| crystal | space group | functional | CIELAB lightness L* | CIELAB a* (+ red, − green) | b* value | C* value in CIELAB color space |
|---|---|---|---|---|---|---|
| Pd2CuAl | Fm-3m | r²SCAN | 80 | 0.00 | 10 | 10 |
| Hf2Zr3Zn | P4/mmm | r²SCAN | 79 | 0.00 | 8 | 8 |